First-principles data

With DFT-PBEsol, we obtain for copper cyanide (P6mm, #183) (biaxially strained by -1.2% in the (11-20) plane) a mean atomic volume of 14.6 Å3/atom.
Calculations on PbZn2O3 (Immm, #71) (at a pressure of 2.5 GPa) with hybrid DFT (HSE06) yield a mean atomic volume of 12.4 Å3/atom.
Calculations on ScAlN2 (P3m1, #156) (-1.5% strain applied along the [11-20] axis) with DD-PBE0 yield a computed direct gap Eg,dir of 4.438 eV.
Calculations on Zr2Ti3WC6 (P4/mmm) with GAM yield a mean atomic volume of 11.0 Å3/atom.